Simulation summary

formula; space group; case; method; coefficient of the T-linear term in the electronic heat capacity [mJ/(mol K²)]
hexagonal nickel nitride (Ni3N); P6_322, #182; biaxially strained by +1.2% in the (10-10) plane; PBEsol+DMFT; 8.348
orthorhombic Ir3Co4; Immm, #71; P = 9 GPa; PBEsol+DMFT; 49.588